Computed values

[r2SCAN meta-GGA] Mg3LaY2Ag3 (Amm2, orthorhombic): cell volume (Z = 2) = 438.3 Å³
[HSE06 hybrid DFT] CsKLiBi (R3m, rhombohedral) (remark: doubtful: two programs disagree under PBEsol): volume of the conventional unit cell (hexagonal axes, 12 atoms) = 530.8 Å³, volume per atom = 44.23 Å³
[HSE06 hybrid DFT] TiSiO4 (I41md): cell volume = 216.2 Å³, number of atoms in the cell = 24, volume per atom = 9.010 Å³
[PET-OMat-S (machine-learned potential)] NbCuCo4 (F-43m, cubic): conventional cell volume (Z = 4) = 289.9 Å³, volume per atom = 12.08 Å³